Computed values

compound & space group & system & expt. & method & surface electron affinity [eV] \\
\hline
tolovkite (IrSbS) & - & (110) surface, outermost layer S, subsurface Ir, from the bulk band edges & - & HSE06 & 3.41 \\
gallium(III) telluride & Cc & (010) surface, outermost layer GaTe2, subsurface Te, from the bulk band edges & - & r2SCAN+rVV10 & 4.04 \\
strontium chromium tantalum oxide Sr2CrTaO6 & Fm-3m & (110) surface, outermost layer half a layer of O, subsurface Sr2CrTaO2, from the bulk band edges & - & HSE06 & 2.89 \\
MgAlO5P & P21/c & (110) surface, outermost layer O, subsurface O, O and P, from the bulk band edges & - & HSE06 & 4.12 \\
MgSiTeO6 & P-31c & (10-12) surface, outermost layer 2 O, subsurface O, from the bulk band edges & - & HSE06 & 4.14 \\
chalcopyrite zinc germanium phosphide & - & (110) surface, outermost layer ZnGeP2, subsurface ZnGeP2, from the bulk band edges & ZnGeP2 (I-42d): surface electron affinity = 3.5 eV & r2SCAN & 3.99 \\
MgFeC2O6 & P-1 & (1-11) surface, outermost layer 2 O, subsurface MgFeC2O2, from the bulk band edges & - & r2SCAN+U & 2.58 \\
iron rhodium sulfide FeRh2S4 & Fd-3m & (100) surface, outermost layer 2 S, subsurface 2 Rh, from the bulk band edges & - & HSE06 & 4.96 \\
magnesium mercury telluride Mg2HgTe3 & Cc & (33-1) surface, outermost layer Mg2HgTe3, subsurface Mg2HgTe3, from the bulk band edges & - & HSE06 & 3.89 \\
Cs2WO4 & Pnma & (101) surface, ending in O over O, from the bulk band edges & - & r2SCAN & 1.49 \\